Calculated properties

CoCl2 (space group C2/m)
functional: r²SCAN+rVV10
cell volume (Z = 2): 122.9 Å³

CaPt (space group Cmcm, No. 63)
functional: r2SCAN
unit-cell volume: 182.4 Å³
number of formula units Z: 4
volume per atom: 22.80 Å³

Ta<sub>2</sub>NiAs (space group Amm2, No. 38)
functional: r2SCAN
volume of the unit cell: 121.4 Å³
number of atoms in the cell: 8

CdZnSiGeAs<sub>4</sub> (space group I-4, No. 82)
functional: r2SCAN
volume of the unit cell: 372.6 Å³
number of atoms in the cell: 16